Rb5PdPoO2 (P4/mmm) was studied in r²SCAN+rVV10, where its closest Pd–O contact distance equals 1.93 Å, its closest Rb–O contact distance equals 2.80 Å and its closest Rb–Po contact distance equals 3.83 Å.
The (210) surface of Nb6AlSn (Pm-3) was studied in r2SCAN meta-GGA, where its electron work function equals 4.18 eV.
AlSe (aluminum monoselenide) (P6<sub>3</sub>mc, no. 186) was studied in r²SCAN+rVV10, where its bulk modulus B<sub>0</sub> equals 31 GPa.
Ac2ZnCrO6 (P4/mmm) was studied in r²SCAN+U, where its net spin moment equals 0.00 Bohr magnetons per atom.
Sc2Pd2Ge3 (Cmcm) (on the lattice of Sc2Ni2Ge3) was studied in HSE06 hybrid DFT, where its DOS near E<sub>F</sub> (about ±0.4 eV) equals 0.319 states/eV per atom.
Within r²SCAN+rVV10, the 119Sn Mössbauer spectrum of K<sub>2</sub>Sc<sub>2</sub>SnSe<sub>6</sub> (C2/m, no. 12) is found to have a Sn isomer shift relative to CaSnO<sub>3</sub> or SnO<sub>2</sub> of 1.34 mm/s, a Mössbauer quadrupole splitting of tin of 0.29 mm/s, a V<sub>zz</sub> at the Sn nucleus of -3.37 ×10²¹ V/m² and a (V<sub>xx</sub> − V<sub>yy</sub>)/V<sub>zz</sub> at the Sn site of 0.45.
Ba<sub>2</sub>AuInO<sub>4</sub> (P4/mmm, no. 123) was studied in DD-r²SCANH, where its calculated VBM–CBM gap equals 3.49 eV.
Within DD-RSH-CAM, F on O's site in monoclinic HfO2 (P21/c) (site 4e at 0.43 0.17 0.66) is found to have an emission linewidth at 300 K for hole capture by the 0 charge state of 0.67 eV.
A random alloy of CuIn0.367Sc0.633O2 (R-3m) was studied in r2SCAN meta-GGA, where its mixing energy equals 14.1 meV per atom, its alloy interaction parameter equals 0.243 eV per shared site, its mass per unit volume equals 5.27 g/cm³ and its unit-cell volume increase over the Vegard value equals 0.2 %.
HfRh<sub>2</sub>P<sub>2</sub> (P-3m1, no. 164) was studied in r2SCAN meta-GGA, where its atomic volume equals 15.5 Å^3/atom.
Within r2SCAN meta-GGA, W<sub>2</sub>MoCr (P4/mmm, no. 123) is found to have an interband ε<sub>2</sub> at 3 eV of 24 and an interband ε<sub>2</sub> at 5 eV of 21.
Electrons in CdGeAsP (Cc, no. 9) was studied in r²SCAN + spin-orbit coupling (remark: The undoped crystal's own electrons and holes change the coefficient by 10 μV/K or more up to 10¹⁸ per cm³ at 900 K, and the second set's often at heavier doping and lower temperature too. Those values hang on the gap, and on giving electrons and holes the same relaxation time. r2SCAN usually makes a gap too narrow. HSE06 gives these bands a gap of 1.06 eV), where its thermopower S with 1e+18 carriers/cm³ at 300 K equals -154 uV/K and its thermopower S with 1e+19 carriers/cm³ at 300 K equals -48 uV/K.
L12 scandium trialuminide (Pm-3m, no. 221) was studied in r2SCAN meta-GGA, where its resistivity ρ at 300 K equals 6.2 μΩ·cm.
Within r2SCAN meta-GGA, LuBi<sub>2</sub>O<sub>4</sub>Cl (P4/mmm, no. 123) is found to have a strongest infrared line wavenumber of 272 cm^-1, an intensity of the strongest IR band of 3924 km/mol, a sum of IR intensities of 6597 km/mol and a frequency of the highest polar LO mode of 560 cm^-1.
Within Boltzmann equation in PET-OMat, on a structure that the potential relaxed and DFT didn't, CdV4O9 (P4/n) (temperature: 300) is found to have an average lattice thermal conductivity at 300 K from the Boltzmann transport equation with a machine-learned potential of 2.57 W/m·K, a largest principal value of the lattice thermal conductivity tensor at 300 K (machine learning interatomic potential, phonon BTE) of 2.94 W/m·K, a lattice contribution to the thermal conductivity at 300 K, minimized over direction (Boltzmann equation, ML interatomic potential) of 1.83 W/m·K, an anisotropy factor κ<sub>lat</sub>(max)/κ<sub>lat</sub>(min) at T = 300 K from the BTE with MLIP force constants of 1.61, an average lattice thermal conductivity without isotope scattering at 300 K from the Boltzmann transport equation with a machine-learned interatomic potential of 2.58 W/m·K and a phonon ⟨Γ/ω⟩ at 300 K (MLIP, BTE) of 2.37 %.
Within r2SCAN meta-GGA, NH4GdP4O12 (C2/c) is found to have a mean N Bader volume of 15.4 Å3, a mean H Bader volume of 2.6 Å3, a mean Gd Bader volume of 14.0 Å3, a mean P Bader volume of 2.8 Å3 and a mean O Bader volume of 15.8 Å3.
Within r2SCAN meta-GGA, CdGa<sub>2</sub>S<sub>2</sub>Se<sub>2</sub> (P1, no. 1) is found to have a transverse wave speed c<sub>T</sub> in a polycrystalline solid of 2.188 km/s and a Debye temperature from elastic constants of 249.6 K.
Sr4Ta2O9 (P63/m) was studied in r²SCAN shifted to the HSE06 gap, where its n<sub>⊥c</sub> (λ = 589 nm) equals 1.92 and its refractive index at 589 nm for light polarized along c equals 1.83.
Within HSE06 hybrid DFT, S in place of As at the interface of In0.25Ga0.75As on GaAs(001) (1.56×10¹⁴ per cm²) is found to have an interface segregation energy with respect to a bulk-like site in GaAs of -0.13 eV, an interface segregation energy with respect to a bulk-like site in In<sub>0.25</sub>Ga<sub>0.75</sub>As of 0.04 eV and a site-energy difference ΔE (In<sub>0.25</sub>Ga<sub>0.75</sub>As interior − GaAs interior) of -0.17 eV.
Within r²SCAN+rVV10 with HSE06 band edges, the H interstitial (H<sub>i</sub>) in Ba<sub>3</sub>Sb<sub>2</sub>S<sub>7</sub> (C2/c, no. 15) (in the growth that favours it most) is found to have a formation energy with the Fermi level at midgap of 1.14 eV.
RbGd<sub>2</sub>CuSe<sub>4</sub> (Cmcm, no. 63) (at 600 K) was studied in r²SCAN+rVV10, where its lattice thermal conductivity along the a axis equals 1.6 W/m·K, its lattice thermal conductivity along the b axis equals 0.87 W/m·K and its κ<sub>L</sub>,c equals 0.93 W/m·K.
CaRu<sub>2</sub>O<sub>6</sub> (P-31m, no. 162) was studied in r²SCAN+rVV10, where its rigidity modulus equals 50 GPa and its E-modulus equals 132 GPa.
CsPr(SO4)2 (Pnna) was studied in r2SCAN meta-GGA, where its isochoric specific heat capacity (298 K) equals 0.430 J/g·K.
The (100) surface of SnTa2O6 (C2/c) (ending in half a plane of Sn over O) was studied in r2SCAN meta-GGA, where its surface formation energy equals 0.47 J/m².